r2SCAN+rVV10 predicts that Ba5Bi3 (P63/mcm) has a cell volume V of 705.9 Å³ and a number of formula units Z of 2. r2SCAN+rVV10 predicts that HfSiP (P4/nmm) has a unit-cell volume (Z = 2) of 99.48 Å³ and a volume per atom of 16.58 Å³. GGA-PBEsol gives magnesium mercury zinc oxide (Mg2HgZn2O5) (R3m, No. 160) a volume of the unit cell (hexagonal axes) of 382.0 Å³ and a number of atoms in the cell of 30. LDA gives MAX-phase Mo2GaC a cell volume V of 102.2 Å³ and a number of formula units Z of 2. GGA-PBEsol gives potassium zinc hydride (K3ZnH5) (I4/mcm, No. 140) a unit-cell volume of 593.4 Å³, a number of formula units Z of 4 and a volume per atom of 16.48 Å³. MACE-MPA-0 (machine-learned potential) gives AgInS2 (P3m1) a unit cell volume (Z = 1) of 101.9 Å³. r2SCAN+rVV10 gives HfOCl (Pmmn, No. 59) a unit cell volume of 108.9 Å³ and a number of formula units Z of 2. GGA-PBEsol gives Sr3Sn2GeF18 (Immm, No. 71) a cell volume V of 967.3 Å³ and a number of formula units Z of 2. GGA-PBEsol predicts that the Ti-Mo-Pt-Al compound TiMoPtAl3 (Amm2, No. 38) has a unit cell volume (Z = 2) of 178.4 Å³ and a volume per atom of 14.87 Å³. PET-OMAD-S (machine-learned potential) predicts that TaNb2N3 (R32) has a cell volume V (hexagonal axes) of 191.8 Å³ and a number of formula units Z of 3. r2SCAN+rVV10 predicts that rubidium zinc indium iodide (RbZnInI4) (P21/m, No. 11) has a unit-cell volume of 559.6 Å³, a number of formula units Z of 2 and a volume per atom of 39.97 Å³. r²SCAN predicts that the V-Ni-Ga compound VNi14Ga (P4/mmm, No. 123) has a conventional cell volume of 172.2 Å³ and a number of formula units Z of 1. r2SCAN+rVV10 gives Co2Mn3S4Br2 (P-4m2) a volume of the conventional unit cell of 242.3 Å³, a number of atoms in the cell of 11 and a volume per atom of 22.03 Å³. r²SCAN gives zirconium ruthenium boride (Zr2RuB) (P63/mmc, No. 194) a volume of the conventional unit cell (Z = 2) of 131.7 Å³ and a volume per atom of 16.46 Å³. OFR2 predicts that the Au-Cu-In compound AuCuIn4 (P4/mmm, No. 123) has a unit cell volume (6 atoms) of 131.1 Å³. r²SCAN predicts that WReSiB (Cmcm) has a unit cell volume (16 atoms) of 189.6 Å³. LAK gives indium oxide (In2O3) (P-3m1, No. 164) a unit cell volume (5 atoms) of 63.93 Å³. SevenNet-0 (machine-learned potential) gives ordered In0.25Ga0.75As (Amm2, No. 38) a cell volume (16 atoms) of 403.6 Å³. r2SCAN+U gives manganese iron tungsten oxide (Mn6Fe2W3O18) (P1, No. 1) a unit-cell volume of 334.1 Å³ and a number of formula units Z of 1. GGA-PBE gives La2Y2N3F3 (Pm, No. 6) a volume of the conventional unit cell of 172.9 Å³ and a number of atoms in the cell of 10. GGA-PBEsol gives rubidium palladium hydride (Rb2PdH2) (I4/mmm, No. 139) a cell volume of 228.1 Å³ and a number of atoms in the cell of 10. GGA-PBEsol predicts that mercury zinc telluride (HgZnTe2) (P3m1, No. 156) has a unit cell volume of 124.7 Å³ and a number of formula units Z of 1. GGA-PBE gives the Zr-Ti-Cu compound Zr2Ti2Cu3 (P6/mmm, No. 191) a conventional cell volume of 112.9 Å³ and a number of atoms in the cell of 7. r²SCAN predicts that Mo4GaGeC2 (P-6m2, No. 187) has a conventional cell volume of 106.6 Å³ and a number of atoms in the cell of 8.